Task: estimate the r2SCAN meta-GGA result for Ba₄CaCu₃O₉ (Pm3̄n, no. 223).
Answer: mean on site force constant (Ba) 93 N/m, mean on site force constant (Ca) 183 N/m, mean on site force constant (Cu) 294 N/m and mean on site force constant (O) 134 N/m

Q: What does r2SCAN meta-GGA give for IrF₃ (iridium trifluoride) (Fd3̄m, no. 227)?
A: The mean on site force constant (Ir) is 609 N/m and the mean on site force constant (F) is 188 N/m.

Q: What does r2SCAN meta-GGA give for Ca₂SF₂ (P3̄m1, no. 164)?
A: The mean on site force constant (Ca) is 113 N/m, the mean on site force constant (S) is 111 N/m and the mean on site force constant (F) is 75 N/m.

Q: What does r2SCAN meta-GGA give for Mg₂OSe (Pmmn, no. 59)?
A: The mean on site force constant (Mg) is 124 N/m, the mean on site force constant (O) is 184 N/m and the mean on site force constant (Se) is 102 N/m.

Task: estimate the r2SCAN meta-GGA result for Al₅As₃S₃ (Pmm2, no. 25).
Answer: mean on site force constant (Al) 180 N/m, mean on site force constant (As) 190 N/m and mean on site force constant (S) 143 N/m

Q: What does r2SCAN+U give for GaCrV₂O₆ (R3, no. 146)?
A: The mean on site force constant (Ga) is 250 N/m, the mean on site force constant (Cr) is 333 N/m, the mean on site force constant (V) is 303 N/m and the mean on site force constant (O) is 217 N/m.

Task: estimate the r2SCAN meta-GGA result for Ba₅PN₅ (C2/m, no. 12).
Answer: mean on site force constant (Ba) 89 N/m, mean on site force constant (P) 562 N/m and mean on site force constant (N) 178 N/m

Q: What does r2SCAN meta-GGA give for ordered ZnTe₀.₅S₀.₅ (Cm, no. 8)?
A: The mean on site force constant (Zn) is 94 N/m, the mean on site force constant (Te) is 137 N/m and the mean on site force constant (S) is 131 N/m.